First-principles data

K2YSbSe4 (P2/m) | r2SCAN+rVV10 | electrons per atom (filled shells, K 3p) 6.0 | band centre from the valence band top (filled shells, K 3p) -13.64 eV | electrons per atom (filled shells, Y 4d) 1.7 | electrons per atom (filled shells, Sb 5s) 1.9 | band centre from the valence band top (filled shells, Sb 5s) -7.84 eV | electrons per atom (filled shells, Sb 5p) 2.3
Ca1 Fe1 La1 O6 Sb1 (P1) | r2SCAN+U | electrons per atom (filled shells, Sb 5s) 0.7 | band centre from the valence band top (filled shells, Sb 5s) -9.35 eV | electrons per atom (filled shells, Sb 5p) 1.0 | band centre from the valence band top (filled shells, Sb 5p) -6.10 eV | electrons per atom (filled shells, O 2p) 5.1 | band centre from the valence band top (filled shells, O 2p) -3.71 eV
C2 Ge1 Nb3 (P63/mmc) | r2SCAN meta-GGA | electrons per atom (filled shells, Nb 4d) 4.1 | band centre from the Fermi level (filled shells, Nb 4d) -3.88 eV | electrons per atom (filled shells, Ge 4s) 1.4 | band centre from the Fermi level (filled shells, Ge 4s) -9.15 eV | electrons per atom (filled shells, Ge 4p) 2.7 | band centre from the Fermi level (filled shells, Ge 4p) -3.67 eV
BaAgIn4 (Cmcm) | r2SCAN meta-GGA | electrons per atom (filled shells, In 5p) 2.1 | band centre from the Fermi level (filled shells, In 5p) -2.68 eV
Bi2 P1 Pd3 (Cmcm) | r2SCAN meta-GGA | electrons per atom (filled shells, P 3p) 3.4 | band centre from the Fermi level (filled shells, P 3p) -4.47 eV
Ca3 S4 Sn1 (P4/mmm) | r2SCAN meta-GGA | electrons per atom (filled shells, Sn 5s) 1.9 | band centre from the valence band top (filled shells, Sn 5s) -6.16 eV | electrons per atom (filled shells, Sn 5p) 1.7 | electrons per atom (filled shells, S 3p) 5.2 | band centre from the valence band top (filled shells, S 3p) -3.61 eV
Al2 Zn15 Zr2 (R-3m) | r2SCAN meta-GGA | electrons per atom (filled shells, Zr 4d) 3.8 | band centre from the Fermi level (filled shells, Zr 4d) -2.14 eV | electrons per atom (filled shells, Zn 3d) 10 | band centre from the Fermi level (filled shells, Zn 3d) -8.27 eV | electrons per atom (filled shells, Al 3p) 3.3 | band centre from the Fermi level (filled shells, Al 3p) -4.30 eV
Bi1 In5 Mg4 (Pmmm) | r2SCAN meta-GGA | electrons per atom (filled shells, Bi 6p) 3.0 | band centre from the Fermi level (filled shells, Bi 6p) -3.24 eV
Cr1 Ge1 O1 S1 (Amm2) | r2SCAN+rVV10 | electrons per atom (filled shells, Cr 3d) 4.6 | band centre from the Fermi level (filled shells, Cr 3d) -2.69 eV | electrons per atom (filled shells, Ge 4s) 1.6 | band centre from the Fermi level (filled shells, Ge 4s) -7.37 eV | electrons per atom (filled shells, Ge 4p) 1.6 | band centre from the Fermi level (filled shells, Ge 4p) -4.34 eV
Cr5 Ga2 V1 (P-4m2) | r2SCAN meta-GGA | electrons per atom (filled shells, V 3d) 3.9 | band centre from the Fermi level (filled shells, V 3d) -1.93 eV | electrons per atom (filled shells, Cr 3d) 5.2 | band centre from the Fermi level (filled shells, Cr 3d) -1.95 eV | electrons per atom (filled shells, Ga 4s) 1.1 | band centre from the Fermi level (filled shells, Ga 4s) -7.73 eV
K3 Se6 U2 Y1 (C2/m) | r2SCAN+rVV10 | electrons per atom (filled shells, K 3p) 6.0 | band centre from the valence band top (filled shells, K 3p) -14.94 eV | electrons per atom (filled shells, Y 4d) 1.7 | electrons per atom (filled shells, U 6d) 2.0 | electrons per atom (filled shells, U 5f) 3.2 | band centre from the valence band top (filled shells, U 5f) -0.27 eV
Nb1 O6 Ta1 V1 (P-31c) | r2SCAN+U | electrons per atom (filled shells, O 2p) 4.9 | band centre from the valence band top (filled shells, O 2p) -4.87 eV
SrOs4Sb12 (Im-3) | r2SCAN meta-GGA | electrons per atom (filled shells, Os 5d) 7.4 | band centre from the Fermi level (filled shells, Os 5d) -1.88 eV | electrons per atom (filled shells, Sb 5s) 1.7 | band centre from the Fermi level (filled shells, Sb 5s) -9.04 eV | electrons per atom (filled shells, Sb 5p) 3.3 | band centre from the Fermi level (filled shells, Sb 5p) -2.80 eV
C20H20Cl2CoN4O10 (P-1) | r2SCAN+rVV10 | electrons per atom (filled shells, N 2p) 3.4 | band centre from the valence band top (filled shells, N 2p) -4.90 eV | electrons per atom (filled shells, H 1s) 0.6 | band centre from the valence band top (filled shells, H 1s) -6.83 eV | electrons per atom (filled shells, Co 3d) 7.2 | band centre from the valence band top (filled shells, Co 3d) -1.72 eV
O1 S1 Sr1 Zn1 (P212121) | r2SCAN meta-GGA | electrons per atom (filled shells, Zn 3d) 9.9 | band centre from the valence band top (filled shells, Zn 3d) -5.47 eV | electrons per atom (filled shells, O 2p) 5.4 | band centre from the valence band top (filled shells, O 2p) -2.16 eV | electrons per atom (filled shells, S 3p) 5.3 | band centre from the valence band top (filled shells, S 3p) -1.52 eV
PbAcO2F (P21/m) | r2SCAN meta-GGA | electrons per atom (filled shells, Ac 5f) 0.4 | band centre from the valence band top (filled shells, Ac 5f) -2.72 eV | electrons per atom (filled shells, O 2p) 4.8 | band centre from the valence band top (filled shells, O 2p) -1.93 eV | electrons per atom (filled shells, F 2p) 5.5 | band centre from the valence band top (filled shells, F 2p) -4.47 eV